Q: What does DFT (r2SCAN) give for Sc2BiP (#166)?
A: The E_above_hull is 46 meV/atom, the E_coh is 4.66 eV per atom, the electronic DOS g(EF) is 0.27 per eV per atom, the bare electronic specific heat coefficient γ is 2.60 mJ/(mol K²), the mass per unit volume is 6.07 g/cm^3 and the ΔEf with SOC is -1.222 eV per atom.